DFT results

According to r2SCAN with HSE06 band edges, a Cl<sub>O</sub> center in monoclinic Pb<sub>3</sub>GeO<sub>5</sub> (P2<sub>1</sub>) (lattice site 2a (0.12 0.69 0.89), growth environment most favourable for its incorporation) (remark: further charges may be stable) has a midgap formation energy of 0.91 eV.